{"formula": "monoclinic F6 Ge2 Sn1", "sg": "C2/c", "xc": "r2SCAN+rVV10", "cell volume [Å³]": 573.1, "number of atoms in the cell": 36}
{"formula": "Cd2Hg2ZnS5", "sg": "Imm2", "xc": "PET-OMat-S (machine-learned potential)", "cell volume (20 atoms) [Å³]": 503.5}
{"formula": "triclinic O32 Sb12 Ta3 V1", "sg": "P1", "xc": "HSEsol", "cell volume [Å³]": 613.0, "number of atoms in the cell": 48, "volume per atom [Å³]": 12.77}
{"formula": "HfNbFe", "sg": "Imma", "xc": "PBEsol", "cell volume (Z = 4) [Å³]": 194.1, "volume per atom [Å³]": 16.18}
{"formula": "cubic manganese diselenide", "sg": "Pa-3", "xc": "PBEsol", "remark": "not the ground state", "cell volume [Å³]": 194.6, "number of formula units Z": 4}
{"formula": "LiCoGaH5", "sg": "P4/nmm", "xc": "r2SCAN", "cell volume (Z = 2) [Å³]": 113.3, "volume per atom [Å³]": 7.080}
{"formula": "monoclinic ordered Ga0.5Al0.5P", "sg": "Cm", "xc": "SevenNet-0 (machine-learned potential)", "cell volume [Å³]": 333.9, "number of atoms in the cell": 16}
{"formula": "trigonal As1 In3 P1 Sb1", "sg": "P3m1", "xc": "PBEsol", "cell volume (Z = 1) [Å³]": 175.9, "volume per atom [Å³]": 29.32}
{"formula": "tetragonal zirconium vanadium phosphide ZrVP", "sg": "I4/mmm", "xc": "r2SCAN+D3(BJ)-ATM", "cell volume [Å³]": 183.3, "number of atoms in the cell": 12}
{"formula": "orthorhombic sodium lithium vanadium oxide NaLi4VO4", "sg": "Pmmn", "xc": "PBE+U", "cell volume (20 atoms) [Å³]": 228.2}
{"formula": "trigonal lutetium fluoride", "sg": "P-3m1", "xc": "PBE", "remark": "doubtful", "cell volume (Z = 1) [Å³]": 55.23}
{"formula": "rhombohedral Cs-Bi compound Cs3Bi7", "sg": "R3", "xc": "PBE", "cell volume (hexagonal axes) [Å³]": 1677, "number of atoms in the cell": 30}
{"formula": "tetragonal Pd-Ag compound PdAg2", "sg": "P4/mmm", "xc": "r2SCAN+rVV10", "cell volume [Å³]": 96.60, "number of atoms in the cell": 6, "volume per atom [Å³]": 16.10}
{"formula": "tetragonal sodium yttrium osmium silicide NaYOs3Si3", "sg": "P4/nmm", "xc": "r2SCAN", "cell volume (16 atoms) [Å³]": 283.4}
{"formula": "tetragonal Y-In-Al compound Y2InAl2", "sg": "P4/mbm", "xc": "r2SCAN", "cell volume (Z = 2) [Å³]": 237.4}
{"formula": "zinc-blende AlP", "sg": "F-43m", "xc": "r2SCAN+rVV10", "cell volume [Å³]": 163.7, "number of atoms in the cell": 8, "volume per atom [Å³]": 20.46}
{"formula": "Sr3In2O6", "sg": "I4/mmm", "xc": "HSE06", "cell volume [Å³]": 345.2, "number of formula units Z": 2}
{"formula": "triclinic mercury aluminum bromide HgAlBr4", "sg": "P-1", "xc": "r2SCAN+rVV10", "cell volume (Z = 2) [Å³]": 369.1, "volume per atom [Å³]": 30.76}
{"formula": "cubic Li-In compound LiIn", "sg": "Fd-3m", "xc": "r2SCANh", "cell volume (Z = 8) [Å³]": 314.2}
{"formula": "CaCuO2", "sg": "P4/mmm", "xc": "SevenNet-l3i5 (machine-learned potential)", "cell volume [Å³]": 48.07, "number of formula units Z": 1}
{"formula": "monoclinic La-Pd-Zn compound La3Pd4Zn2", "sg": "C2/m", "xc": "r2SCAN", "cell volume [Å³]": 399.1, "number of formula units Z": 2}
{"formula": "YSc3InN5", "sg": "Imm2", "xc": "PET-OMAD-S (machine-learned potential)", "cell volume [Å³]": 241.3, "number of formula units Z": 2}
{"formula": "tetragonal S2 Sn3 Te1", "sg": "I4/mmm", "xc": "r2SCAN+rVV10", "cell volume [Å³]": 322.4, "number of atoms in the cell": 12}
{"formula": "Pb2BiNbO6", "sg": "P4/mmm", "xc": "r2SCAN", "cell volume (Z = 1) [Å³]": 151.9}